| crystal | space group | system | method | remark | result |
|---|---|---|---|---|---|
| In3Fe2Mn | Cmmm, no. 65 | - | r2SCAN+rVV10 | - | density of states within about 0.4 eV of the Fermi level 0.441 states/eV per atom; largest spin moment on one atom 3.756 μB |
| Ga2NP | Cm, no. 8 | - | DFT (LDA) | - | density of states within about 0.4 eV of the Fermi level 0.075 states/eV per atom |
| Nb4Ti2ZrHfGe4 | Amm2, no. 38 | pressure: 16 GPa | vdW-DF2 | - | density of states within about 0.4 eV of the Fermi level 0.501 states/eV per atom |
| B2 CuPd | - | Bi_Pd defect, 1 of 16 replaced | DFT-PBEsol | doubtful | density of states within about 0.4 eV of the Fermi level 0.611 states/eV per atom |